Compound, Space group, Method, Result
Sr4RuNbO8, Cmmm, hybrid DFT (HSE06), largest magnitude of the magnetisation integrated over one Ru-centred atomic sphere 0.62 μB
CoFe5(PO4)6, R3, hybrid DFT (HSE06), largest magnitude of the magnetisation integrated over one Fe-centred atomic sphere 4.16 μB; largest magnitude of the magnetisation integrated over one Co-centred atomic sphere 3.10 μB; largest magnitude of the magnetisation integrated over one O-centred atomic sphere 0.10 μB